Simulation summary

AuCaBaO2Cl [P2/m] by PBEsol → unit-cell volume (Z = 2) 261.4 Å³
NbLaO4 [I4_1/a] by PBE → unit-cell volume (24 atoms) 345.6 Å³
MoSeTe [P-6m2] by rev-vdW-DF2 → unit-cell volume (6 atoms) 136.8 Å³
Al2GaN3 [C222] by PBEsol → unit-cell volume (Z = 4) 258.4 Å³
PaCs3O4 [Amm2] by r2SCAN → unit-cell volume (Z = 2) 387.4 Å³
Ga2ZnPdCa [I-4m2] by LDA → unit-cell volume (10 atoms) 177.4 Å³, volume per atom 17.74 Å³
Y2SbO2 [I4/mmm] by LDA → unit-cell volume 184.7 Å³, number of atoms in the cell 10
InAgTe2 [R3m] by PET-MAD-S 1.6 (machine-learned potential) → unit-cell volume (hexagonal axes) 409.5 Å³, number of atoms in the cell 12, volume per atom 34.12 Å³